First-principles data

* NaScS2 (space group R-3m), electron transport: r2SCAN + spin-orbit coupling highest power factor over relaxation time (300 K) 15 ×10¹⁰ W/(m K² s), highest power factor over relaxation time (600 K) 43 ×10¹⁰ W/(m K² s), highest power factor over relaxation time (900 K) 74 ×10¹⁰ W/(m K² s)
* Ba2ZnF6 (space group I4/mmm), electron transport: r2SCAN + spin-orbit coupling highest power factor over relaxation time (300 K) 3.2 ×10¹⁰ W/(m K² s), highest power factor over relaxation time (600 K) 8.6 ×10¹⁰ W/(m K² s), highest power factor over relaxation time (900 K) 15 ×10¹⁰ W/(m K² s)
* Ag2ZnSnTe3S (space group Cm), mobile holes (h⁺): HSE06 + spin-orbit coupling highest power factor over relaxation time (with a coefficient of at least 100 microvolt per K, 300 K) 7.6 ×10¹⁰ W/(m K² s)
* orthorhombic copper germanium selenide, mobile holes (h⁺): r2SCAN + spin-orbit coupling (remark: The undoped crystal's own electrons and holes change the coefficient by 10 μV/K or more up to 10²¹ per cm³ at 300 K, up to 10²¹ at 600 K and up to 10²¹ at 900 K, and the second set's often at heavier doping and lower temperature too. Those values, of which some even have their sign reversed, hang on the overlap, and on giving electrons and holes the same relaxation time. r2SCAN can close a real gap) highest power factor over relaxation time (300 K) 2.3 ×10¹⁰ W/(m K² s), highest power factor over relaxation time (600 K) 7.9 ×10¹⁰ W/(m K² s), highest power factor over relaxation time (900 K) 12 ×10¹⁰ W/(m K² s)
* hexagonal beta-copper(I) thiocyanate, electron transport: r2SCAN + spin-orbit coupling highest power factor over relaxation time (300 K) 27 ×10¹⁰ W/(m K² s), highest power factor over relaxation time (600 K) 57 ×10¹⁰ W/(m K² s), highest power factor over relaxation time (900 K) 82 ×10¹⁰ W/(m K² s)
* Ga7AlSb8 (space group F-43m), mobile holes (h⁺): HSE06 + spin-orbit coupling highest power factor over relaxation time (300 K) 4.3 ×10¹⁰ W/(m K² s), highest power factor over relaxation time (600 K) 16 ×10¹⁰ W/(m K² s), highest power factor over relaxation time (900 K) 32 ×10¹⁰ W/(m K² s)
* SrBi6O4(PO4)4 (space group P-1), mobile holes (h⁺): r2SCAN + spin-orbit coupling (remark: The holes are so heavy that they may hop rather than move in bands, which the calculation assumes) highest power factor over relaxation time (300 K) 8.4 ×10¹⁰ W/(m K² s), highest power factor over relaxation time (600 K) 9.9 ×10¹⁰ W/(m K² s), highest power factor over relaxation time (900 K) 11 ×10¹⁰ W/(m K² s)
* triclinic calcium hydrogen phosphate (space group P1), mobile holes (h⁺): HSE06 + spin-orbit coupling (remark: The holes are so heavy that they may hop rather than move in bands, which the calculation assumes) highest power factor over relaxation time (300 K) 3.7 ×10¹⁰ W/(m K² s), highest power factor over relaxation time (600 K) 3.1 ×10¹⁰ W/(m K² s), highest power factor over relaxation time (900 K) 3.4 ×10¹⁰ W/(m K² s)
* Zr3Ni2Pd2Sb4 (space group Pm), electron transport: r2SCAN + spin-orbit coupling (remark: The undoped crystal's own electrons and holes change the coefficient by 10 μV/K or more up to 10²¹ per cm³ at 300 K, up to 10²¹ at 600 K and up to 10²¹ at 900 K, and the second set's often at heavier doping and lower temperature too. Those values hang on the overlap, and on giving electrons and holes the same relaxation time. HSE06 gives these bands no gap) highest power factor over relaxation time (300 K) 2.7 ×10¹⁰ W/(m K² s), highest power factor over relaxation time (600 K) 5.5 ×10¹⁰ W/(m K² s), highest power factor over relaxation time (900 K) 6.1 ×10¹⁰ W/(m K² s)
* Cu2InGaS4 (space group I-42m), mobile holes (h⁺): HSE06 + spin-orbit coupling highest power factor over relaxation time (300 K) 16 ×10¹⁰ W/(m K² s), highest power factor over relaxation time (600 K) 45 ×10¹⁰ W/(m K² s), highest power factor over relaxation time (900 K) 78 ×10¹⁰ W/(m K² s)
* barium copper sulfur fluoride (space group P4/nmm), electron transport: r2SCAN + spin-orbit coupling highest power factor over relaxation time (300 K) 3.9 ×10¹⁰ W/(m K² s), highest power factor over relaxation time (600 K) 10 ×10¹⁰ W/(m K² s), highest power factor over relaxation time (900 K) 20 ×10¹⁰ W/(m K² s)
* Cu2InAlSe2S2 (space group C2), electron transport: HSE06 + spin-orbit coupling highest power factor over relaxation time (300 K) 1.7 ×10¹⁰ W/(m K² s), highest power factor over relaxation time (600 K) 4.5 ×10¹⁰ W/(m K² s), highest power factor over relaxation time (900 K) 8.1 ×10¹⁰ W/(m K² s)
* BaAl4O7 (space group C2/c), mobile holes (h⁺): HSE06 + spin-orbit coupling highest power factor over relaxation time (300 K) 15 ×10¹⁰ W/(m K² s), highest power factor over relaxation time (600 K) 21 ×10¹⁰ W/(m K² s), highest power factor over relaxation time (900 K) 24 ×10¹⁰ W/(m K² s)
* strontium zinc oxide (space group P3121), electron transport: r2SCAN + spin-orbit coupling highest power factor over relaxation time (300 K) 2.5 ×10¹⁰ W/(m K² s), highest power factor over relaxation time (600 K) 7.1 ×10¹⁰ W/(m K² s), highest power factor over relaxation time (900 K) 13 ×10¹⁰ W/(m K² s)
* CaAl2Se4 (space group Cccm), mobile holes (h⁺): r2SCAN + spin-orbit coupling highest power factor over relaxation time (300 K) 16 ×10¹⁰ W/(m K² s), highest power factor over relaxation time (600 K) 34 ×10¹⁰ W/(m K² s), highest power factor over relaxation time (900 K) 47 ×10¹⁰ W/(m K² s)
* LiSr2SiO4F (space group P21/m), holes: HSE06 + spin-orbit coupling highest power factor over relaxation time (300 K) 12 ×10¹⁰ W/(m K² s), highest power factor over relaxation time (600 K) 27 ×10¹⁰ W/(m K² s), highest power factor over relaxation time (900 K) 36 ×10¹⁰ W/(m K² s)
* MgInAlF6 (space group P312), electron transport: r2SCAN + spin-orbit coupling highest power factor over relaxation time (300 K) 13 ×10¹⁰ W/(m K² s), highest power factor over relaxation time (600 K) 33 ×10¹⁰ W/(m K² s), highest power factor over relaxation time (900 K) 49 ×10¹⁰ W/(m K² s)
* Mg2Rh5GaB2 (space group P4/mbm), holes: r2SCAN + spin-orbit coupling (remark: The undoped crystal's own electrons and holes change the coefficient by 10 μV/K or more up to 10²¹ per cm³ at 300 K, up to 10²¹ at 600 K and up to 10²¹ at 900 K, and the second set's often at heavier doping and lower temperature too. Those values hang on the overlap, and on giving electrons and holes the same relaxation time. r2SCAN can close a real gap) highest power factor over relaxation time (300 K) 4.0 ×10¹⁰ W/(m K² s), highest power factor over relaxation time (600 K) 11 ×10¹⁰ W/(m K² s), highest power factor over relaxation time (900 K) 21 ×10¹⁰ W/(m K² s)
* Ag3Ga(PO4)2 (space group C2/m), holes: HSE06 + spin-orbit coupling highest power factor over relaxation time (300 K) 16 ×10¹⁰ W/(m K² s), highest power factor over relaxation time (600 K) 17 ×10¹⁰ W/(m K² s), highest power factor over relaxation time (900 K) 14 ×10¹⁰ W/(m K² s)
* K2Al2O3F2 (space group C2/m), holes: r2SCAN + spin-orbit coupling highest power factor over relaxation time (300 K) 11 ×10¹⁰ W/(m K² s), highest power factor over relaxation time (600 K) 15 ×10¹⁰ W/(m K² s), highest power factor over relaxation time (900 K) 17 ×10¹⁰ W/(m K² s)
* SnF3 (space group Fm-3m), electrons: HSE06 + spin-orbit coupling highest power factor over relaxation time (300 K) 12 ×10¹⁰ W/(m K² s), highest power factor over relaxation time (600 K) 32 ×10¹⁰ W/(m K² s), highest power factor over relaxation time (900 K) 54 ×10¹⁰ W/(m K² s)
* AgAlGeSe4 (space group I-4), electrons: r2SCAN + spin-orbit coupling highest power factor over relaxation time (with a coefficient of at least 100 microvolt per K, 300 K) 4.7 ×10¹⁰ W/(m K² s), highest power factor over relaxation time (with a coefficient of at least 100 microvolt per K, 600 K) 21 ×10¹⁰ W/(m K² s)
* LaTeF (space group P63/mmc), electron transport: r2SCAN + spin-orbit coupling highest power factor over relaxation time (300 K) 2.3 ×10¹⁰ W/(m K² s), highest power factor over relaxation time (900 K) 20 ×10¹⁰ W/(m K² s)
* LaYZr2O7 (space group Imma), mobile holes (h⁺): r2SCAN + spin-orbit coupling highest power factor over relaxation time (300 K) 28 ×10¹⁰ W/(m K² s), highest power factor over relaxation time (600 K) 34 ×10¹⁰ W/(m K² s), highest power factor over relaxation time (900 K) 32 ×10¹⁰ W/(m K² s)